At the r2SCAN level, tetragonal ordered Zr0.5Ti0.5N in P4/mmm, no. 123 shows a heat capacity at constant pressure (T = 300 K) of 40.6 J/(mol K), a mass-specific heat capacity at 300 K of 0.486 J/(g K) and a C_el of 0.6 J/(mol K).
At the r2SCAN level, YNi4As2 in P42/mnm shows a heat capacity at constant pressure (T = 300 K) of 171.5 J/(mol K), a mass-specific heat capacity at 300 K of 0.362 J/(g K) and a C_el of 3.5 J/(mol K).